{"formula": "olivine-type YNaGeO4", "case": "positive charge carriers (holes)", "xc": "r2SCAN+SOC", "highest power factor normalised by the relaxation time at 300 K [×10¹⁰ W/(m K² s)]": 11, "highest power factor normalised by the relaxation time at 600 K [×10¹⁰ W/(m K² s)]": 18, "highest power factor normalised by the relaxation time at 900 K [×10¹⁰ W/(m K² s)]": 21}
{"formula": "PaScGe2O8", "sg": "I-4m2, #119", "xc": "HSE", "theoretical band gap [eV]": 5.11}
{"formula": "MnYO4", "sg": "I4_1/amd, #141", "xc": "r²SCAN", "density [g/cm³]": 4.41, "signed distance to the hull of all other phases (positive above) [meV atom⁻¹]": 63, "atomisation energy per atom [eV/atom]": 5.76}
{"formula": "C2H8Cl2CoN4S2", "sg": "Cc, #9", "xc": "r2SCAN+rVV10 shifted to the HSE06 gap", "static refractive index n(0)": 1.74, "high-frequency dielectric constant": 3.04, "refractive index at 589 nm": 1.78, "long-wavelength birefringence": 0.174, "Δn at 589 nm": 0.192, "Abbe coefficient": 31}
{"formula": "enstatite (MgSiO3)", "case": "Mg-on-Si antisite (MgSi), Wyckoff 8c, x = 0.2, y = 0.03, z = 0.84, in the chemical potential limit that most favors the defect", "xc": "r2SCAN with HSE06 band edges", "ΔEf(q = +1) with the Fermi energy at the VBM [eV]": 3.04, "ΔEf(q = -1) with the Fermi energy at the VBM [eV]": 5.86, "ΔEf(q = -2) with the Fermi energy at the VBM [eV]": 8.86}
{"formula": "CsZrPS5", "sg": "P-1", "xc": "r2SCAN+rVV10", "electron effective mass m* [m₀]": 2.00}
{"formula": "SnGa4S7", "sg": "Pc, #7", "case": "H at an interstitial site (H_i), Δμ at the growth limit of lowest defect ΔHf", "xc": "r2SCAN with HSE06 band edges", "ΔEf(q = +1) with the Fermi energy at the VBM [eV]": -0.31, "ΔEf(q = -1) with the Fermi energy at the VBM [eV]": 3.66}
{"formula": "GaCd2LiS4", "sg": "I-42m, #121", "xc": "LDA", "remark": "doubtful: it includes the strain energy of another functional's geometry", "formation enthalpy [eV/atom]": -0.89}